At the r²SCAN level, Ni-substituted PdSn (6 of 12 Pd sites) shows a relative volume change upon formation from the pure elements of -9.85 %, a formation enthalpy of -0.377 eV/atom and an energy above the convex hull of competing phases of 0.047 eV/atom.